Calculations on ZrV<sub>2</sub>F<sub>8</sub> (C2/m, No. 12) with r2SCAN+U yield an electrons per atom (filled shells, Zr 4d) of 1.5, a band centre from the valence band top (filled shells, Zr 4d) of -7.54 eV, an electrons per atom (filled shells, V 3d) of 3.4, a band centre from the valence band top (filled shells, V 3d) of -0.83 eV, an electrons per atom (filled shells, F 2p) of 5.6 and a band centre from the valence band top (filled shells, F 2p) of -6.39 eV.
With r2SCAN+U, we obtain for TlFeCr<sub>2</sub>O<sub>8</sub> (C2/m, No. 12) a quadrupole coupling size (Cr) of 3.13 MHz and a highest NQR line (Cr) of 1.76 MHz.
With HSE06 + SOC, we obtain for the interface of In<sub>0.125</sub>Al<sub>0.625</sub>Ga<sub>0.25</sub>N with Ga<sub>0.75</sub>In<sub>0.25</sub>N on GaN(0001) (remark: this method failed a lab check: barrier for holes) a hole barrier from the first layer into the second of -0.517 eV.
With PBEsol, we obtain for Ti<sub>8</sub>Ga<sub>5</sub>N<sub>4</sub> (P-6m2, No. 187) a density of 5.91 g/cm³, an energy above competing phases of 14 meV/atom and a states at Fermi level of 0.42 per eV per atom.
With Boltzmann equation in r2SCAN+U, we obtain for MgVSiO4 (Imma) (temperature: 300) (remark: without scattering by spins) a mean lattice thermal conductivity in r2SCAN+U at 300 K of 26.8 W/(m K), a lattice thermal conductivity in its worst direction at 300 K by the Boltzmann equation in r2SCAN+U of 23.46 W/(m K) and a ratio of the best direction's lattice thermal conductivity to the worst's at 300 K by the Boltzmann equation in r2SCAN+U of 1.21.
Calculations on a cubic BP (110)/perovskite YScO<sub>3</sub> (100) junction with r2SCAN+rVV10 with HSE06 band edges yield a valence offset (film less substrate) of 3.29 eV and a conduction offset (film less substrate) of -1.07 eV.
Calculations on K<sub>2</sub>CaV<sub>2</sub>O<sub>7</sub> (P-1, No. 2) with r2SCAN shifted to the HSE06 gap yield an onset of direct absorption at 1 per μm of 5.08 eV, a calculated onset above band gap of 0.05 eV, an onset of direct absorption at 10 per μm of 5.34 eV, a direct absorption at 589 nm of 0.00 per μm and an efficiency of an ideal solar cell 0.5 μm thick by direct absorption of 0.0 %.
With HSE12s, we obtain for WCu<sub>5</sub> (C2/m, No. 12) a calculated band gap of 0.00 eV.
Calculations on Au<sub>2</sub>ZnSiS<sub>2</sub>Se<sub>2</sub> (C2, No. 5) with MACE-MPA-0 (machine-learned potential) yield a shear modulus (Hill average) of 12.86 GPa, a Young's modulus (Hill average) of 35.23 GPa, a Poisson's ratio (Hill average) of 0.370, a longitudinal speed of sound in a polycrystal of 3.118 km/s, a transverse speed of sound in a polycrystal of 1.417 km/s and an elastic Debye temperature of 167.3 K.
Calculations on BiNi<sub>2</sub>InO<sub>6</sub> (R3, No. 146) with r2SCAN+U yield a bulk over shear modulus of 2.22, a longitudinal sound speed of 5.86 km/s, a transverse sound speed of 3.11 km/s, a mean sound speed of 3.48 km/s, a Debye temperature of 457 K and a minimum lattice thermal conductivity of 1.3 W/(m K).
With r²SCAN, we obtain for BaMg3In2 (C2/m) an absorption of a small sphere in water (400 to 700 nm) of 15 μm²/μm³ and an absorption of a small sphere in water (700 to 1350 nm) of 5.4 μm²/μm³.
Calculations on YZr<sub>2</sub>Rh<sub>2</sub> (I4/mmm, No. 139) with r²SCAN yield a states at the Fermi level of 0.69 per eV per atom.